HSE06 run on amorphous O71.43Ta28.57, Na in an interstitial position (remark: this method failed its lab check; a learned potential made the glass; the carrier often lies away from the defect) finished: σ[ε(+1/0)] over sites, level referenced to the VBM = 0.16 eV
r²SCAN run on HfZr2Pt4Sb4 (I-42m) finished: formation energy from the elements = -1.0 eV per atom
r²SCAN run on Gd2BiAuO6 (P-1) finished: mh* (4° from b*) = 0.68 m_0, hole effective mass along a direction 8° from [10−1] = 3.5 m_0, hole effective mass along a direction 28° from [101] = 8.3 m_0
r²SCAN run on Ag3SnCl2F6 (C2/m) (remark: may be too low, without LO-TO splitting) finished: phonon cutoff frequency = 554 1/cm
HSE06+SOC run on AlGaN (Al content 12.5%)/AlGaN (Al content 62.5%) interface, coherently strained to (0001)-oriented AlN finished: conduction band step from Al0.125Ga0.875N to Al0.625Ga0.375N = 0.629 eV, theoretical band gap of Al0.125Ga0.875N = 3.584 eV, theoretical band gap of Al0.625Ga0.375N = 4.692 eV
r²SCAN run on CrP4 (C2/c), (110) surface, ending in half a plane of P over P finished: mean tensile surface stress (τ11 + τ22)/2 = 1.9 N/m
r²SCAN run on In2Ga5Sb7 (R3m) finished: formation energy from the elements = -0.2 eV per atom
r²SCAN run on Ti8Si (I4/mmm) finished: ε1 at 633 nm = -2.2, imaginary part of the relative permittivity at 633 nm = 19